Q: What does r2SCAN+rVV10 give for a film of dihafnium silicide (101) [I4/mcm] on tungsten diselenide (0001) [P63/mmc] (remark: this method failed a lab check: work of separation)?
A: The ideal work of separation (W_sep) is 0.832 J m-2.